Formula & Space group & Method & Electronic DOS at the Fermi energy [per eV per atom] \\
\hline
NbVNi & Imma & DFT (r2SCAN) & 1.10 \\
In3Hf2Sc & P4/mmm & DFT (r2SCAN) & 0.51 \\
MnNiIrGa & I-4m2 & DFT (r2SCAN) & 0.20 \\
Al2CuRh4Mn & P4/mmm & DFT (r2SCAN) & 0.54 \\
Fe3W3C & Fd-3m & DFT (r2SCAN) & 0.70 \\
NiFeVSi & F-43m & DFT (r2SCAN) & 0.62 \\
Sr2Pd6BiP & Pmmn & DFT (r2SCAN) & 0.27 \\
Al2MgSi2 & P-3m1 & DFT (r2SCAN) & 0.13 \\
MgGa6Sn & Amm2 & DFT (r2SCAN) & 0.36 \\
ZnCu2MgSr & Imm2 & DFT (r2SCAN) & 0.49 \\
Ni2ZnGa2 & P-3m1 & DFT (r2SCAN) & 0.36 \\
BaYCo2O5 & P1 & r²SCAN+U & 0.066 \\